Calculated properties

## stannite SnCdCu₂S₄
DFT (r2SCAN) results
volume of the conventional unit cell: 339.0 Å³
number of atoms in the cell: 16

## SrLa3Ga6 [Amm2]
DFT (r2SCAN) results
volume of the conventional unit cell: 523.6 Å³
number of formula units Z: 2